Simulation summary

| Compound | Symmetry | System | Theory | Remark | Result |
|---|---|---|---|---|---|
| C14H28Eu2N4O24 | P-1 | - | r2SCAN+rVV10 | - | average N Bader charge -1.30 e; average H Bader charge 0.56 e; average Eu Bader charge 2.22 e; average C Bader charge 1.09 e; average O Bader charge -1.26 e |
| BaSnRuO6 | P-31c | - | HSE06 hybrid DFT | - | calculated direct band gap 1.72 eV |
| KNbS2 | P-6m2 | - | r2SCAN meta-GGA | - | hole effective mass (harmonic mean over directions) 0.529 mₑ; Voigt–Reuss–Hill shear modulus 48.95 GPa; Hill Young's modulus E_H 121.2 GPa; c11 146.6 GPa; c12 51.96 GPa |
| Mo2SnPb3 | Fmm2 | - | DFT (PBEsol) | - | polycrystalline longitudinal sound velocity 4.154 km/s; transverse sound velocity v_t of the polycrystalline aggregate 2.413 km/s; Debye temperature from elastic wave velocities 285.7 K |
| Zr3WRe5 | R-3m | - | r2SCAN meta-GGA | - | volume per atom 17.6 Å^3/atom |
| BaZrN2 | P4/nmm | - | HSE06 hybrid DFT | - | volume per atom 18.1 Å^3/atom |
| PbThF6 | P2/c | - | r2SCAN shifted to the HSE06 gap with spin–orbit coupling | - | refractive index extrapolated to infinite wavelength 1.68; high-frequency dielectric constant 2.81; index of refraction at 589 nm 1.70; double refraction at long wavelengths 0.025; birefringence (λ = 589 nm) 0.027; V-number 51 |
| CsCl-type TlI | Pm-3m | holes | HSE06 with spin–orbit coupling | - | thermoelectric power (TEP) at 300 K with doping of 1e+18 per cubic centimetre 510 μV K⁻¹; thermoelectric power (TEP) at 300 K with doping of 1e+19 per cubic centimetre 323 μV K⁻¹; thermoelectric power (TEP) at 300 K with doping of 1e+20 per cubic centimetre 206 μV K⁻¹; thermoelectric power (TEP) at 300 K with doping of 1e+21 per cubic centimetre 135 μV K⁻¹ |
| Cl (interstitial) at the boundary between the Si0.75Ge0.25 layer and the underlying Si(001) | - | 1.69×10¹⁴ per cm² | HSE06 hybrid DFT | the alloy is an ordered stand-in | segregation energy relative to bulk silicon -0.07 eV; energy of segregation to the interface from within Si0.75Ge0.25 0.00 eV; transfer energy from bulk Si to bulk Si0.75Ge0.25 -0.07 eV |
| M'-type TmTaO4 | - | - | r2SCAN meta-GGA | - | Fröhlich coupling constant α for electrons 3.47; e⁻ polaron binding energy 256 meV; electron-polaron mass m_pol 4.5 mₑ; hole Fröhlich coupling constant 3.68; hole polaron binding energy 271 meV; hole polaron effective mass 5.6 mₑ |
| Y2PdCu3Ga4 | P-4m2 | - | DFT (PBEsol) | - | density of states within about 0.2 eV of the Fermi energy 0.494 states/eV per atom |
| WTeCl4 | P-1 | - | rMGGAC | doubtful | conduction-band effective mass 2.11 mₑ |
| RuPd2NiGe2 | P-4m2 | +0.5% uniaxial strain along [001] | PET-OMat-S (machine-learned potential) | - | minimum optical phonon frequency ω_min at the Γ point (imaginary modes negative) 69.52 1/cm |
| Lu6CN2 | C2/m | - | HISS | - | calculated VBM–CBM gap 0.00 eV |
| amorphous Ti0.57La0.31Al0.12O1.785 | - | - | r2SCAN+rVV10 | a learned potential made the glass | mass density (ρ) 4.75 g/cm3 |
| Sc2Mn3Ni | C2/m | - | r2SCAN meta-GGA | - | ρλ along the worst axis 27.3 ×10⁻¹⁶ Ω m² |
| fluorite CaF2 | - | La-for-Ca substitution paired with an O-for-F substitution (LaCa–OF) | HSE06 hybrid DFT | - | metastable ε(0/-1) − E_v 9.36 eV; metastable E_c − ε(0/-1) 0.09 eV |
| K2OsO2Br4 | I4/mmm | - | MACE-MPA-0+D3(BJ) (machine-learned potential) | - | highest Gamma-point phonon wavenumber of the calculated cell 898.7 1/cm |
| YOF(0001) on a RbLuS2(0001) substrate | - | - | r2SCAN+rVV10 | - | ideal work of separation (W_sep) 0.220 J m-2; shortest interatomic distance across the interface 3.13 Å; dipole potential step across the interface 0.347 eV |
| YMoN3 | Ama2 | at 300 K | r2SCAN meta-GGA | - | cubic-to-harmonic force ratio in percent at classical thermal displacements 13; percentage of the inverse lifetime of heat-carrying phonons due to four-phonon collisions 5; Wigner coherence term as a percentage of total κ_L 5 |
| Ca3ScRhO6 | R-3c | at 600 K | r2SCAN meta-GGA | - | a-axis lattice thermal conductivity 2.1 W m-1 K-1; κ_L,b 2.1 W m-1 K-1; κ_L along c 4.1 W m-1 K-1 |
| Am2Ta2O7 | Fd-3m | - | r2SCAN meta-GGA | - | electronic density of states at the Fermi level N(E_F) 0.56 per eV per atom |
| TeSeO4 | P2_1 | - | r2SCAN+rVV10 | - | calculated VBM–CBM gap 3.35 eV |
| Ba2La2Si4O13 | P-1 | - | r2SCAN meta-GGA | - | E_hull 0.0 meV/atom; cohesive energy 6.60 eV/atom; calculated density 4.89 g/cm3 |
| Ba2CaC6O6N6 | R-3 | missing Ca atom (VCa), in equilibrium with the phases into which the crystal would decompose | r2SCAN with HSE06 band edges | further charges may be stable | formation energy (charge -1, Fermi level at VBM) 7.70 eV; formation energy (charge -2, Fermi level at VBM) 9.46 eV |
| chalcopyrite ZnSiAs2 | I-42d | at 0.5 GPa | r2SCAN meta-GGA | - | volume per atom 21.3 Å^3/atom |
| LiNbO3-type MnTiO3 | - | at 300 K | r2SCAN+U | - | lattice thermal conductivity κ_L 7.5 W m-1 K-1; κ_lat without phonon-isotope scattering 7.5 W m-1 K-1; lattice thermal conductivity of a polycrystal with 100 nm grains 5.0 W m-1 K-1; thermal diffusivity of the lattice 2.5 mm²/s; isochoric heat capacity per unit volume 2.99 MJ/(m³ K); heat-capacity-weighted anharmonic phonon linewidth as a percentage of frequency 2.3 |
| CaZrO3(010) on a SrTiO3(100) substrate | - | - | r2SCAN+rVV10 | - | ideal work of separation (W_sep) 3.10 J m-2; shortest interatomic distance across the interface 1.92 Å; dipole potential step across the interface -2.11 eV |
| Mn2NiGa martensite | I-4m2 | - | r2SCAN with spin–orbit coupling | - | total spin magnetisation (μ₀M_spin) 0.14 T |
| Mg4Cu2Zn3 | C2/m | - | r2SCAN meta-GGA | - | elastic stiffness constant C44 49.4 GPa; elastic stiffness constant C55 26.3 GPa; elastic stiffness constant C66 41.9 GPa; elastic stiffness constant C15 -2.4 GPa; elastic stiffness constant C25 -14.7 GPa; elastic stiffness constant C35 -1.3 GPa |
| Au(111) coating on HfSiO4(100) (zircon structure) | - | - | r2SCAN+rVV10 with HSE06 band edges | - | barrier height Φ_Bn 3.01 eV |
| CdZnTe2(100) [zincblende (110)] on a TaON(11-1) substrate | - | - | r2SCAN+rVV10 | - | ideal work of separation (W_sep) 0.43 J m-2; shortest interatomic distance across the interface 2.38 Å; dipole potential step across the interface -0.01 eV |